Simulation summary

At the r²SCAN level, ZnIn2Ga2 (space group R-3m) shows a principal EFG component Vzz at the Zn site of -3.21 ×10²¹ V/m², an asymmetry parameter of the electric field gradient at Zn of 0.00, a Zn quadrupolar coupling magnitude of 9.46 MHz, a Zn NQR frequency ν_NQR (highest line) of 2.84 MHz, a principal EFG component Vzz at the Ga site of -4.32 ×10²¹ V/m² and an asymmetry parameter of the electric field gradient at Ga of 0.00. At the r2SCAN+rVV10 level, MgSb (space group #61) shows a principal EFG component Vzz at the Mg site of 0.74 ×10²¹ V/m², an asymmetry parameter of the electric field gradient at Mg of 0.28, a Mg quadrupolar coupling magnitude of 3.57 MHz, a Mg NQR frequency ν_NQR (highest line) of 1.06 MHz, a principal EFG component Vzz at the Sb site of 41.4 ×10²¹ V/m² and an asymmetry parameter of the electric field gradient at Sb of 0.07. At the r²SCAN level, Ni8Si2Sb (space group #12) shows a principal EFG component Vzz at the Si site of -2.72 ×10²¹ V/m², an asymmetry parameter of the electric field gradient at Si of 0.50, a principal EFG component Vzz at the Sb site of 17.2 ×10²¹ V/m², an asymmetry parameter of the electric field gradient at Sb of 0.42, a Sb quadrupolar coupling magnitude of 226 MHz and a Sb NQR frequency ν_NQR (highest line) of 65.5 MHz. According to r2SCAN+rVV10, YSb3Te6 (space group #11) has a principal EFG component Vzz at the Y site of -1.66 ×10²¹ V/m² and an asymmetry parameter of the electric field gradient at Y of 0.26. According to r2SCAN+rVV10, Ga2BiP (space group #122) has a principal EFG component Vzz at the Ga site of -2.97 ×10²¹ V/m², an asymmetry parameter of the electric field gradient at Ga of 0.70, a Ga quadrupolar coupling magnitude of 12.3 MHz, a Ga NQR frequency ν_NQR (highest line) of 6.64 MHz, a principal EFG component Vzz at the Bi site of -1.89 ×10²¹ V/m² and an asymmetry parameter of the electric field gradient at Bi of 0.00. At the r²SCAN level, Mg3ZnAl3Ge2 (space group #189) shows a principal EFG component Vzz at the Ge site of -3.45 ×10²¹ V/m², an asymmetry parameter of the electric field gradient at Ge of 0.00, a Ge quadrupolar coupling magnitude of 16.4 MHz and a Ge NQR frequency ν_NQR (highest line) of 2.73 MHz. At the r²SCAN level, Y3Ga3Al2 (space group #63) shows a principal EFG component Vzz at the Al site of 1.04 ×10²¹ V/m², an asymmetry parameter of the electric field gradient at Al of 0.66, an Al quadrupolar coupling magnitude of 3.68 MHz and an Al NQR frequency ν_NQR (highest line) of 1.03 MHz. At the r²SCAN level, SrAgAu2Al (space group I-4m2) shows a principal EFG component Vzz at the Al site of -1.11 ×10²¹ V/m², an asymmetry parameter of the electric field gradient at Al of 0.00, an Al quadrupolar coupling magnitude of 3.92 MHz and an Al NQR frequency ν_NQR (highest line) of 1.18 MHz. According to r²SCAN, YZrRu2 (space group P4/mmm) has a principal EFG component Vzz at the Y site of -2.49 ×10²¹ V/m², an asymmetry parameter of the electric field gradient at Y of 0.00, a principal EFG component Vzz at the Zr site of 1.74 ×10²¹ V/m², an asymmetry parameter of the electric field gradient at Zr of 0.00, a Zr quadrupolar coupling magnitude of 7.42 MHz and a Zr NQR frequency ν_NQR (highest line) of 2.22 MHz. At the r²SCAN level, Sc3RhGaAl2Si2 (space group #38) shows a principal EFG component Vzz at the Al site of -2.50 ×10²¹ V/m², an asymmetry parameter of the electric field gradient at Al of 0.53, an Al quadrupolar coupling magnitude of 8.87 MHz, an Al NQR frequency ν_NQR (highest line) of 2.54 MHz, a principal EFG component Vzz at the Si site of -2.38 ×10²¹ V/m² and an asymmetry parameter of the electric field gradient at Si of 0.59. According to r²SCAN, Mg3RhPt2In3 (space group #189) has a principal EFG component Vzz at the In site of -8.98 ×10²¹ V/m², an asymmetry parameter of the electric field gradient at In of 0.37, an In quadrupolar coupling magnitude of 168 MHz and an In NQR frequency ν_NQR (highest line) of 27.6 MHz. According to r²SCAN, TlMnCrSe3 (space group #11) has a principal EFG component Vzz at the Tl site of 6.66 ×10²¹ V/m², an asymmetry parameter of the electric field gradient at Tl of 0.96, a principal EFG component Vzz at the Mn site of -2.27 ×10²¹ V/m², an asymmetry parameter of the electric field gradient at Mn of 0.18, a Mn quadrupolar coupling magnitude of 18.1 MHz and a Mn NQR frequency ν_NQR (highest line) of 5.40 MHz. At the r2SCAN+rVV10 level, ordered Ta0.8Nb0.2Se2 (space group #160) shows a principal EFG component Vzz at the Nb site of -7.97 ×10²¹ V/m², an asymmetry parameter of the electric field gradient at Nb of 0.00, a Nb quadrupolar coupling magnitude of 61.6 MHz and a Nb NQR frequency ν_NQR (highest line) of 10.3 MHz. According to r2SCAN+U, Eu2CrO3 (space group Immm) has a principal EFG component Vzz at the Eu site of -4.16 ×10²¹ V/m², an asymmetry parameter of the electric field gradient at Eu of 0.32, a Eu quadrupolar coupling magnitude of 90.9 MHz, a Eu NQR frequency ν_NQR (highest line) of 26.7 MHz, a principal EFG component Vzz at the Cr site of 4.82 ×10²¹ V/m² and an asymmetry parameter of the electric field gradient at Cr of 0.69. According to r2SCAN+U, iron(III) tantalate (space group #13) has a principal EFG component Vzz at the Fe site of 1.60 ×10²¹ V/m², an asymmetry parameter of the electric field gradient at Fe of 0.19, a principal EFG component Vzz at the Ta site of 16.8 ×10²¹ V/m², an asymmetry parameter of the electric field gradient at Ta of 0.33, a Ta quadrupolar coupling magnitude of 1290 MHz and a Ta NQR frequency ν_NQR (highest line) of 273 MHz. At the r²SCAN level, LaNi2Si2 (space group P4/nmm) shows a principal EFG component Vzz at the La site of 4.25 ×10²¹ V/m², an asymmetry parameter of the electric field gradient at La of 0.00, a La quadrupolar coupling magnitude of 21.1 MHz and a La NQR frequency ν_NQR (highest line) of 4.53 MHz.